Computed values

r2SCAN run on Ti4Mo2C3S3 (No. 15) finished: electrons per atom (filled shells, Ti 3d) = 2.8, band centre from the Fermi level (filled shells, Ti 3d) = -3.45 eV, electrons per atom (filled shells, Mo 4d) = 5.1, band centre from the Fermi level (filled shells, Mo 4d) = -3.96 eV, electrons per atom (filled shells, C 2p) = 3.3, band centre from the Fermi level (filled shells, C 2p) = -4.43 eV
r2SCAN run on Sr6RhAu2N (No. 14) finished: electrons per atom (filled shells, Rh 4d) = 9.2, band centre from the Fermi level (filled shells, Rh 4d) = -1.44 eV, electrons per atom (filled shells, Au 5d) = 9.9, band centre from the Fermi level (filled shells, Au 5d) = -4.63 eV, electrons per atom (filled shells, N 2p) = 4.8, band centre from the Fermi level (filled shells, N 2p) = -1.82 eV
r²SCAN+U run on Hg2Mn2SF6 (Fd-3m) finished: electrons per atom (filled shells, Hg 5d) = 9.9, band centre from the valence band top (filled shells, Hg 5d) = -7.31 eV, electrons per atom (filled shells, Mn 3d) = 5.1, band centre from the valence band top (filled shells, Mn 3d) = -1.98 eV, electrons per atom (filled shells, S 3p) = 4.8, band centre from the valence band top (filled shells, S 3p) = -5.31 eV
r²SCAN+rVV10 run on La2In3SnTe6 (C2/m) finished: electrons per atom (filled shells, Sn 5s) = 1.9, band centre from the Fermi level (filled shells, Sn 5s) = -6.02 eV, electrons per atom (filled shells, Sn 5p) = 1.9, electrons per atom (filled shells, Te 5s) = 1.7, band centre from the Fermi level (filled shells, Te 5s) = -10.92 eV, electrons per atom (filled shells, Te 5p) = 4.4
r²SCAN+rVV10 run on C14H18BrNO3 (No. 2) finished: electrons per atom (filled shells, N 2p) = 3.8, band centre from the valence band top (filled shells, N 2p) = -5.36 eV, electrons per atom (filled shells, Br 4p) = 5.1, band centre from the valence band top (filled shells, Br 4p) = -3.05 eV
r2SCAN run on Rh4Ir5 (No. 139) finished: electrons per atom (filled shells, Rh 4d) = 8.2, band centre from the Fermi level (filled shells, Rh 4d) = -3.35 eV, electrons per atom (filled shells, Ir 5d) = 7.8, band centre from the Fermi level (filled shells, Ir 5d) = -3.87 eV
r2SCAN run on Sr2Pt3In5 (No. 36) finished: electrons per atom (filled shells, Pt 5d) = 9.2, band centre from the Fermi level (filled shells, Pt 5d) = -3.13 eV, electrons per atom (filled shells, In 5s) = 1.3, band centre from the Fermi level (filled shells, In 5s) = -5.57 eV, electrons per atom (filled shells, In 5p) = 2.1, band centre from the Fermi level (filled shells, In 5p) = -2.94 eV
r2SCAN run on Sr2SnGe (Amm2) finished: electrons per atom (filled shells, Sn 5s) = 1.6, band centre from the Fermi level (filled shells, Sn 5s) = -7.49 eV, electrons per atom (filled shells, Sn 5p) = 3.5, band centre from the Fermi level (filled shells, Sn 5p) = -2.25 eV, electrons per atom (filled shells, Ge 4s) = 1.6, band centre from the Fermi level (filled shells, Ge 4s) = -8.39 eV
r2SCAN run on CrTeS (No. 216) finished: electrons per atom (filled shells, Cr 3d) = 4.9, band centre from the Fermi level (filled shells, Cr 3d) = -2.26 eV, electrons per atom (filled shells, Te 5s) = 1.8, band centre from the Fermi level (filled shells, Te 5s) = -10.99 eV, electrons per atom (filled shells, Te 5p) = 4.2, band centre from the Fermi level (filled shells, Te 5p) = -2.56 eV
r²SCAN+rVV10 run on CsPSeS2 (No. 71) finished: electrons per atom (filled shells, Cs 5p) = 6.0, band centre from the valence band top (filled shells, Cs 5p) = -7.28 eV, electrons per atom (filled shells, P 3p) = 2.9, electrons per atom (filled shells, Se 4p) = 4.3, band centre from the valence band top (filled shells, Se 4p) = -2.40 eV, electrons per atom (filled shells, S 3p) = 4.7
r2SCAN run on Nb5W4Al (P4/mmm) finished: electrons per atom (filled shells, Nb 4d) = 4.3, band centre from the Fermi level (filled shells, Nb 4d) = -2.27 eV, electrons per atom (filled shells, W 5d) = 4.9, band centre from the Fermi level (filled shells, W 5d) = -2.08 eV, electrons per atom (filled shells, Al 3p) = 2.2, band centre from the Fermi level (filled shells, Al 3p) = -2.99 eV
r2SCAN run on Ba2AgAuZn (No. 11) finished: electrons per atom (filled shells, Ba 5p) = 6.0, band centre from the Fermi level (filled shells, Ba 5p) = -14.35 eV, electrons per atom (filled shells, Ag 4d) = 9.9, band centre from the Fermi level (filled shells, Ag 4d) = -4.92 eV, electrons per atom (filled shells, Au 5d) = 9.8, band centre from the Fermi level (filled shells, Au 5d) = -4.77 eV
r2SCAN run on Ba2MgAu3As4 (No. 115) finished: electrons per atom (filled shells, As 4p) = 4.2, band centre from the Fermi level (filled shells, As 4p) = -3.25 eV
r2SCAN run on NiRhCu6 (No. 38) finished: electrons per atom (filled shells, Ni 3d) = 8.9, band centre from the Fermi level (filled shells, Ni 3d) = -1.49 eV, electrons per atom (filled shells, Rh 4d) = 8.6, band centre from the Fermi level (filled shells, Rh 4d) = -2.54 eV, electrons per atom (filled shells, Cu 3d) = 9.8, band centre from the Fermi level (filled shells, Cu 3d) = -2.85 eV
r²SCAN+rVV10 run on Mn2VSe3 (No. 11) finished: electrons per atom (filled shells, Mn 3d) = 5.4, band centre from the Fermi level (filled shells, Mn 3d) = -3.00 eV, electrons per atom (filled shells, V 3d) = 3.8, band centre from the Fermi level (filled shells, V 3d) = -1.55 eV, electrons per atom (filled shells, Se 4p) = 4.8, band centre from the Fermi level (filled shells, Se 4p) = -3.28 eV
r²SCAN+U+rVV10 run on TlMn2InBr8 (C2/m) finished: electrons per atom (filled shells, Tl 6s) = 2.0, band centre from the valence band top (filled shells, Tl 6s) = -3.35 eV, electrons per atom (filled shells, Tl 6p) = 0.7, electrons per atom (filled shells, Mn 3d) = 5.2, band centre from the valence band top (filled shells, Mn 3d) = -3.20 eV, electrons per atom (filled shells, In 5s) = 0.9
r²SCAN+rVV10 run on KIn3I8 (C2/m) finished: electrons per atom (filled shells, K 3p) = 6.0, band centre from the valence band top (filled shells, K 3p) = -13.40 eV, electrons per atom (filled shells, In 5s) = 1.4, band centre from the valence band top (filled shells, In 5s) = -4.20 eV, electrons per atom (filled shells, In 5p) = 1.4, electrons per atom (filled shells, I 5p) = 5.3
r2SCAN run on Cs2ZrGe2O7 (No. 15) finished: electrons per atom (filled shells, Ge 4p) = 1.0, band centre from the valence band top (filled shells, Ge 4p) = -3.76 eV, electrons per atom (filled shells, O 2p) = 5.1, band centre from the valence band top (filled shells, O 2p) = -1.77 eV
r²SCAN+rVV10 run on C12H14F3NO4SSn (No. 2) finished: electrons per atom (filled shells, Sn 5p) = 1.2, band centre from the valence band top (filled shells, Sn 5p) = -3.34 eV, electrons per atom (filled shells, C 2p) = 2.7, band centre from the valence band top (filled shells, C 2p) = -5.34 eV, electrons per atom (filled shells, O 2p) = 4.8, band centre from the valence band top (filled shells, O 2p) = -4.49 eV
r2SCAN run on Pd4Cu3Sb2 (No. 12) finished: electrons per atom (filled shells, Sb 5p) = 3.5, band centre from the Fermi level (filled shells, Sb 5p) = -4.66 eV
r2SCAN run on Sc4Ir3Al16 (P4/mmm) finished: electrons per atom (filled shells, Sc 3d) = 2.0, band centre from the Fermi level (filled shells, Sc 3d) = -2.05 eV, electrons per atom (filled shells, Ir 5d) = 8.3, band centre from the Fermi level (filled shells, Ir 5d) = -3.66 eV, electrons per atom (filled shells, Al 3p) = 2.2, band centre from the Fermi level (filled shells, Al 3p) = -3.63 eV
r2SCAN run on Mg8In3 (No. 2) finished: electrons per atom (filled shells, In 5s) = 1.6, band centre from the Fermi level (filled shells, In 5s) = -6.01 eV, electrons per atom (filled shells, In 5p) = 3.9, band centre from the Fermi level (filled shells, In 5p) = -2.53 eV
r2SCAN run on Bi2MgInO6 (No. 146) finished: electrons per atom (filled shells, In 5p) = 0.7, band centre from the valence band top (filled shells, In 5p) = -3.87 eV, electrons per atom (filled shells, O 2p) = 5.0, band centre from the valence band top (filled shells, O 2p) = -2.78 eV
r2SCAN run on Ca2AlNbO6 (P21/c) finished: electrons per atom (filled shells, Al 3p) = 0.7, band centre from the valence band top (filled shells, Al 3p) = -3.69 eV, electrons per atom (filled shells, Nb 4d) = 2.6, band centre from the valence band top (filled shells, Nb 4d) = -3.51 eV, electrons per atom (filled shells, O 2p) = 5.1, band centre from the valence band top (filled shells, O 2p) = -1.96 eV
r²SCAN+rVV10 run on C12H12N2O3S (No. 2) finished: electrons per atom (filled shells, C 2p) = 2.8, band centre from the valence band top (filled shells, C 2p) = -5.49 eV, electrons per atom (filled shells, H 1s) = 0.7, band centre from the valence band top (filled shells, H 1s) = -5.89 eV, electrons per atom (filled shells, O 2p) = 4.3, band centre from the valence band top (filled shells, O 2p) = -4.93 eV
r2SCAN run on ZnGa2O4 (No. 74) finished: electrons per atom (filled shells, O 2p) = 5.1, band centre from the valence band top (filled shells, O 2p) = -3.17 eV
r²SCAN+U run on Sr3LaTi2O8 (No. 1) finished: electrons per atom (filled shells, La 5d) = 1.2, band centre from the valence band top (filled shells, La 5d) = -5.22 eV, electrons per atom (filled shells, La 4f) = 0.2, band centre from the valence band top (filled shells, La 4f) = -4.36 eV, electrons per atom (filled shells, Ti 3d) = 2.1, band centre from the valence band top (filled shells, Ti 3d) = -5.00 eV
r2SCAN run on Ti2Zn5Ge (No. 55) finished: electrons per atom (filled shells, Ge 4p) = 3.5, band centre from the Fermi level (filled shells, Ge 4p) = -3.68 eV
r2SCAN run on Ca2MnAs2 (No. 36) finished: electrons per atom (filled shells, Mn 3d) = 5.5, band centre from the valence band top (filled shells, Mn 3d) = -2.73 eV, electrons per atom (filled shells, As 4s) = 1.8, band centre from the valence band top (filled shells, As 4s) = -9.91 eV, electrons per atom (filled shells, As 4p) = 4.8, band centre from the valence band top (filled shells, As 4p) = -1.73 eV
r2SCAN run on Rh4Pt (No. 71) finished: electrons per atom (filled shells, Rh 4d) = 8.1, band centre from the Fermi level (filled shells, Rh 4d) = -3.06 eV, electrons per atom (filled shells, Pt 5d) = 8.8, band centre from the Fermi level (filled shells, Pt 5d) = -3.98 eV
r2SCAN run on Ce6Ni6P17 (No. 217) finished: electrons per atom (filled shells, P 3p) = 3.5, band centre from the Fermi level (filled shells, P 3p) = -3.96 eV
r2SCAN run on Cd4Be3Si3O12S (No. 218) finished: electrons per atom (filled shells, S 3p) = 5.2, band centre from the valence band top (filled shells, S 3p) = -1.11 eV